{"formula": "Np1 Pb1 S4 Tl2", "sg": "P2/m", "xc": "r2SCAN+rVV10", "mean Bader charge on thallium atoms [e]": 0.61, "mean Bader charge on lead atoms [e]": 1.05, "mean Bader charge on neptunium atoms [e]": 2.01, "mean Bader charge on sulfur atoms [e]": -1.07}
{"formula": "S2 Se4 Zr3", "sg": "P-3m1", "xc": "optB86b-vdW", "remark": "doubtful: the gap is so narrow that the bands may be crossed or inverted", "calculated min. direct gap [eV]": 0.627}